Cs2Cd3Te4 (Ibam); r2SCAN+D3; unit-cell volume (36 atoms): 1374 Å³; volume per atom: 38.17 Å³
Mg2RuH6 (Fm-3m); DFT-PBEsol; unit-cell volume: 283.5 Å³; number of atoms in the cell: 36